First-principles data

crystal	space group	case	method	result
ScNiCu	Cmcm	(1 0 0) face, d_slab = 3.9 Å	PBEsol+DMFT	γel 6.441 mJ/(mol K²)
CoRhSb2	Pnnm	-	r2SCAN	formation energy relative to the convex hull 128 meV per atom; energy of cohesion 4.07 eV/atom; DOS at the Fermi level 0.51 per eV per atom; bare electronic specific heat coefficient γ 4.76 mJ/(mol K²); density 9.26 g/cm3; energy of formation including the spin-orbit interaction -0.245 eV/atom
szomolnokite (FeSO4·H2O)	-	-	r2SCAN+U	heat capacity at constant volume (50 K) 22.5 J/(mol K); heat capacity at constant volume (100 K) 56.7 J/(mol K); heat capacity at constant volume (200 K) 100.8 J/(mol K); heat capacity at constant volume (298 K) 129.6 J/(mol K); heat capacity at constant volume (600 K) 174.6 J/(mol K); heat capacity at constant volume (1000 K) 196.2 J/(mol K)
IrCo5	P-62m	-	PBEsol+DMFT	γel 68.22 mJ/(mol K²)